Calculated properties

Within r²SCAN, SiCH₂ in No. 156 is found to have a volume of the conventional unit cell of 42.08 Å³, a number of atoms in the cell of 4 and a volume per atom of 10.52 Å³.
CrCuIn₂S₄ in No. 38 was studied in MACE-MPA-0 (machine-learned potential), where its volume of the conventional unit cell (Z = 2) equals 372.9 Å³.
HfSr₆O₈ in No. 225 was studied in SCAN, where its volume of the conventional unit cell equals 1030 Å³ and its number of atoms in the cell equals 60.
Bi₅As₃ in No. 160 was studied in PET-OMAD-S (machine-learned potential), where its volume of the conventional unit cell (hexagonal axes) equals 711.6 Å³ and its number of formula units Z equals 3.
Within r²SCAN+rVV10, Zr₂Y₃Sb₃ in No. 193 is found to have a volume of the conventional unit cell of 400.2 Å³ and a number of formula units Z of 2.
Within r²SCAN, Cu₂Ni₃W in No. 26 is found to have a volume of the conventional unit cell of 832.3 Å³ and a number of formula units Z of 12.
RhTeI in P3m1 was studied in rev-vdW-DF2, where its volume of the conventional unit cell (3 atoms) equals 81.93 Å³.
Within DFT-LDA, GaInAs₂ in No. 156 is found to have a volume of the conventional unit cell (4 atoms) of 99.03 Å³.
Within AM05, Ti2IrSi2 in Immm is found to have a volume of the conventional unit cell (Z = 2) of 145.0 Å³.
Within r²SCAN, sodium monouranate in No. 56 is found to have a volume of the conventional unit cell of 416.1 Å³ and a number of atoms in the cell of 28.
Within GGA-PBEsol, SnZn₂GeN₄ in No. 7 is found to have a volume of the conventional unit cell of 197.6 Å³, a number of formula units Z of 2 and a volume per atom of 12.35 Å³.
Within DFT-LDA, Ni₂TaTiSi₄ in No. 25 is found to have a volume of the conventional unit cell (Z = 1) of 102.5 Å³ and a volume per atom of 12.81 Å³.